Task: estimate the r²SCAN+rVV10 result for AgBSe2 in C2/c.
Answer: exfoliation energy E_exf with the layer frozen at its bulk geometry 31.2 meV/Å², centre-to-centre layer separation in the crystal 4.21 Å and closest interlayer contact distance 3.27 Å